* Hg5In4Cl4 in C2/m, no. 12: r2SCAN+rVV10 band centre from the Fermi level (filled shells, Cl 3p) -4.56 eV